Computed values

[DFT-r2SCAN] LaAg (Cmcm): magnetisation = 0.035 T, spin polarisation at Fermi level = 13 %
[DFT-r2SCAN] Ca2EuTaO6 (Pc, monoclinic): magnetisation = 0.53 T